Calculated properties

We ran DFT-r2SCAN on Au₆Zn₇ [R3̄m] and found that its unscreened plasma energy of free electrons is 5.81 eV, its least unscreened plasma energy over polarisations is 5.35 eV, its plasmonic quality −ε1/ε2 at 633 nm is 0.67, its sunlight absorbed by an opaque piece is 28 %, its daylight through a 10 nm film is 15 % and its width of hyperbolic range is 0.00 eV.
We ran DFT-r2SCAN on ZrNbAs [Pnma] and found that its states at the Fermi level is 0.46 per eV per atom.